Computed values

According to r²SCAN, CaZn9In2 in R-3m has an unscreened plasma frequency of 5.91 eV, a r.m.s. Fermi speed of 8.26 ×10⁵ m/s, an electrical resistivity times electron MFP of 12.7 ×10⁻¹⁶ Ω m², a lowest Drude plasma frequency of 5.45 eV, a maximum plasma energy ħω_p of 6.12 eV and a figure of merit ρλ along the optimal transport axis of 11.9 ×10⁻¹⁶ Ω m². At the r²SCAN level, KLiTmF5 in P21/c, #14 (remark: 4f levels left out) shows a formation energy relative to the convex hull of 0.0 meV/atom and a ρ of 4.92 g cm⁻³.